Calculated properties

- Zr2IrAl3 (#166): r²SCAN unit cell volume (hexagonal axes) 306.2 Å³, number of formula units Z 3
- C14 TiMn2: optB88-vdW unit cell volume (12 atoms) 149.9 Å³
- RuSiO4 (#63): r²SCAN unit cell volume 264.5 Å³, number of formula units Z 4
- TaPt2S3Se3 (#156): r2SCAN+D3(BJ) unit cell volume (9 atoms) 185.1 Å³
- AuCuIn2Te4 (#121): rev-vdW-DF2 unit cell volume (Z = 2) 527.0 Å³, volume per atom 32.93 Å³
- pyrite-type FeSe2: PET-OMat-S (machine-learned potential) unit cell volume (12 atoms) 191.6 Å³, volume per atom 15.96 Å³
- CaCl2 (#164): PBE+D3(BJ) unit cell volume (Z = 1) 82.58 Å³
- MoN (R3m): r²SCAN unit cell volume (hexagonal axes) 119.8 Å³, number of formula units Z 6
- hcp Pt (#194): EAM (force field) unit cell volume (2 atoms) 30.15 Å³
- TaPt2 (#139): r²SCAN unit cell volume (Z = 2) 96.92 Å³, volume per atom 16.15 Å³
- PbMo6Se8 (#148): r²SCAN unit cell volume (hexagonal axes) 972.0 Å³, number of atoms in the cell 45
- Pb4Se3Te (#166): r2SCAN+rVV10 unit cell volume (hexagonal axes) 724.1 Å³, number of formula units Z 3